First-principles data

r2SCAN gives Nb5In (P4/mmm, No. 123) an imaginary part of the dielectric constant due to interband transitions at 0.5 eV of 69, an imaginary part of the dielectric constant due to interband transitions at 0.75 eV of 66, an imaginary part of the dielectric constant due to interband transitions at 1 eV of 57, an imaginary part of the dielectric constant due to interband transitions at 1.25 eV of 45, an imaginary part of the dielectric constant due to interband transitions at 1.5 eV of 37 and an imaginary part of the dielectric constant due to interband transitions at 2 eV of 25.

r2SCAN gives V2Ru3Ir3 (Pm, No. 6) an imaginary part of the dielectric constant due to interband transitions at 0.5 eV of 124, an imaginary part of the dielectric constant due to interband transitions at 0.75 eV of 59, an imaginary part of the dielectric constant due to interband transitions at 1 eV of 39, an imaginary part of the dielectric constant due to interband transitions at 1.25 eV of 47, an imaginary part of the dielectric constant due to interband transitions at 1.5 eV of 48 and an imaginary part of the dielectric constant due to interband transitions at 2 eV of 46.

r2SCAN predicts that LaMg3Ga2 (Immm, No. 71) has an imaginary part of the dielectric constant due to interband transitions at 3 eV of 13 and an imaginary part of the dielectric constant due to interband transitions at 5 eV of 4.9.

r2SCAN predicts that La2BC2 (I4/mmm) has an imaginary part of the dielectric constant due to interband transitions at 0.5 eV of 9.4, an imaginary part of the dielectric constant due to interband transitions at 0.75 eV of 12, an imaginary part of the dielectric constant due to interband transitions at 1 eV of 5.9, an imaginary part of the dielectric constant due to interband transitions at 1.25 eV of 5.3, an imaginary part of the dielectric constant due to interband transitions at 1.5 eV of 4.6 and an imaginary part of the dielectric constant due to interband transitions at 2 eV of 3.5.

r2SCAN predicts that HoNi2B2 (C2/c) has an imaginary part of the dielectric constant due to interband transitions at 3 eV of 11 and an imaginary part of the dielectric constant due to interband transitions at 5 eV of 6.3.

r2SCAN predicts that Au3InSb2 (I4/mmm, No. 139) has an imaginary part of the dielectric constant due to interband transitions at 3 eV of 7.0 and an imaginary part of the dielectric constant due to interband transitions at 5 eV of 3.7.

r2SCAN predicts that LaIrCd (Cmcm, No. 63) has an imaginary part of the dielectric constant due to interband transitions at 3 eV of 16 and an imaginary part of the dielectric constant due to interband transitions at 5 eV of 6.3.

r2SCAN gives Pt2Ag3Au3 (Immm, No. 71) an imaginary part of the dielectric constant due to interband transitions at 3 eV of 8.9 and an imaginary part of the dielectric constant due to interband transitions at 5 eV of 4.9.

r2SCAN gives NiCuAu6 (I4/mmm, No. 139) an imaginary part of the dielectric constant due to interband transitions at 3 eV of 7.6 and an imaginary part of the dielectric constant due to interband transitions at 5 eV of 5.4.

r2SCAN gives Ni2H (P-3m1, No. 164) an imaginary part of the dielectric constant due to interband transitions at 3 eV of 8.1 and an imaginary part of the dielectric constant due to interband transitions at 5 eV of 4.5.

r2SCAN predicts that Ba2Au5Ge2 (P4/mmm, No. 123) has an imaginary part of the dielectric constant due to interband transitions at 3 eV of 9.7 and an imaginary part of the dielectric constant due to interband transitions at 5 eV of 5.5.

r2SCAN predicts that HfRhCu2 (I4/mmm, No. 139) has an imaginary part of the dielectric constant due to interband transitions at 3 eV of 25 and an imaginary part of the dielectric constant due to interband transitions at 5 eV of 10.

r2SCAN predicts that Tm2RuB6 (Pbam, No. 55) has an imaginary part of the dielectric constant due to interband transitions at 0.5 eV of 13, an imaginary part of the dielectric constant due to interband transitions at 0.75 eV of 8.3, an imaginary part of the dielectric constant due to interband transitions at 1 eV of 11, an imaginary part of the dielectric constant due to interband transitions at 1.25 eV of 12, an imaginary part of the dielectric constant due to interband transitions at 1.5 eV of 15 and an imaginary part of the dielectric constant due to interband transitions at 2 eV of 18.

r2SCAN gives Ni2CuB (C2/m, No. 12) an imaginary part of the dielectric constant due to interband transitions at 3 eV of 8.7 and an imaginary part of the dielectric constant due to interband transitions at 5 eV of 6.4.

r2SCAN+rVV10 gives PdSeS (P3m1, No. 156) an imaginary part of the dielectric constant due to interband transitions at 0.5 eV of 25, an imaginary part of the dielectric constant due to interband transitions at 0.75 eV of 42, an imaginary part of the dielectric constant due to interband transitions at 1 eV of 63, an imaginary part of the dielectric constant due to interband transitions at 1.25 eV of 41, an imaginary part of the dielectric constant due to interband transitions at 1.5 eV of 32 and an imaginary part of the dielectric constant due to interband transitions at 2 eV of 29.

r2SCAN predicts that Zn2Ga4Al5 (P-1) has an imaginary part of the dielectric constant due to interband transitions at 0.5 eV of 250, an imaginary part of the dielectric constant due to interband transitions at 0.75 eV of 161, an imaginary part of the dielectric constant due to interband transitions at 1 eV of 94, an imaginary part of the dielectric constant due to interband transitions at 1.25 eV of 74, an imaginary part of the dielectric constant due to interband transitions at 1.5 eV of 53 and an imaginary part of the dielectric constant due to interband transitions at 2 eV of 27.